Simulation summary

Task: estimate the rev-vdW-DF2 result for Cu2MoCl6 (space group R-3) (+1.5% biaxial strain in the (0001) plane, other dimensions held).
Answer: mean density of states in a window of roughly ±0.2 eV centred on E<sub>F</sub> 0.502 states/eV per atom, spin polarization near the Fermi level 99.99 %, maximum spin magnetic moment on a single atom 1.755 μB, strain energy E<sub>s</sub> 1.329 meV per atom and half-trace of the in-plane stress tensor (compression negative) 0.907 GPa